When γ-PdCl2 (P2_1/c) (at 300 kelvin) is calculated with r²SCAN+rVV10, the median phonon MFP for thermal transport is 18 nm, the κ-weighted median phonon speed is 1.9 km s⁻¹ and the median τ of heat-carrying phonons is 7.6 ps.